Computed values

At the r2SCAN with HSE06 band edges level, V_Ga in orthorhombic lanthanum gallate in Pnma (at the chemical potential limit most favorable to the defect) (remark: further charges may be stable) shows a formation energy (E_F = E_g/2) of 0.94 eV.

At the r2SCAN with HSE06 band edges level, Nd on Sr's site in Sr2RhTaO6 in I4/m (in the growth that favours it most) (remark: further charges may be stable) shows a formation energy (E_F = E_g/2) of 0.55 eV.

According to r2SCAN with HSE06 band edges, Si_Al in monoclinic aluminum niobate (at the chemical potential limit most favorable to the defect) (remark: further charges may be stable) has a formation energy (E_F = E_g/2) of -0.54 eV.

At the r2SCAN with HSE06 band edges level, N_O in ScGeSbO6 in P42nm (4c position, (x, y, z) = (0.18, 0.18, 0.49), growth chemical potentials minimizing the defect's E_form) shows a formation energy (E_F = E_g/2) of 3.67 eV.

According to r2SCAN with HSE06 band edges, In_Cd in Cu2CdGeSe2S2 in Fmm2 (at the chemical potential limit most favorable to the defect) has a formation energy (E_F = E_g/2) of 0.33 eV.

According to r2SCAN with HSE06 band edges, Mg_Zr in Mg6ZrO8 in Fm-3m (at the chemical potential limit most favorable to the defect) (remark: further charges may be stable; The perfect crystal gains by a distortion that a defect or a carrier set off in another calculation, so it is probably unstable at 0 K, and these numbers are for the undistorted form) has a formation energy (E_F = E_g/2) of -0.89 eV.

At the r2SCAN with HSE06 band edges level, F on Se's site in YSc3Se6 in P21/m (site 2e at 0.45 0.25 0.11, in the growth that favours it most) shows a formation energy (E_F = E_g/2) of -0.01 eV.

According to r2SCAN with HSE06 band edges, P on Se's site in FeSbSe in P21/c (in the growth that favours it most) has a formation energy (E_F = E_g/2) of 0.23 eV.

According to r2SCAN with HSE06 band edges, Mg_i in MgHgO2 in R-3m (Δμ from equilibrium with the host's decomposition products) has a formation energy (E_F = E_g/2) of 4.15 eV.

According to r2SCAN with HSE06 band edges, Si_Al in beta-Ca3Al2N4 (at the chemical potential limit most favorable to the defect) has a formation energy (E_F = E_g/2) of 0.14 eV.

At the r2SCAN with HSE06 band edges level, Pm_Sr in cubic strontium titanate (at the chemical potential limit most favorable to the defect) (remark: further charges may be stable; The perfect crystal gains by a distortion that a defect or a carrier set off in another calculation, so it is probably unstable at 0 K, and these numbers are for the undistorted form) shows a formation energy (E_F = E_g/2) of -1.72 eV.

At the r2SCAN with HSE06 band edges level, Li on Be's site in Cu2BeSnSe4 in I-4 (in the growth that favours it most) shows a formation energy (E_F = E_g/2) of 0.29 eV.